- TaMoN$_2$ (space group P$\bar{6}$m2): r²SCAN unit cell volume (4 atoms) 41.98 Å³
- Magnéli phase tetravanadium heptoxide: r²SCAN+U unit cell volume 223.3 Å³, number of atoms in the cell 22
- Hf$_3$V$_2$Ga$_6$ (space group Pmmn): r²SCAN unit cell volume (Z = 2) 367.4 Å³
- CdMoTeO6 (space group P-421m): r²SCANh unit cell volume 253.6 Å³, number of atoms in the cell 18, volume per atom 14.09 Å³
- FrRb2Ag3P2 (space group R-3m): MS2 unit cell volume (hexagonal axes, Z = 3) 704.2 Å³
- OCl$_2$ (space group I4$_1$/amd): HSE06+D3 unit cell volume 610.2 Å³, number of formula units Z 8
- Pt$_6$AuSb (space group Fm$\bar{3}$m): SG4 unit cell volume (Z = 4) 505.7 Å³
- IrCu2Ag (space group P4/nmm): r²SCAN unit cell volume 1088 Å³, number of formula units Z 20, volume per atom 13.60 Å³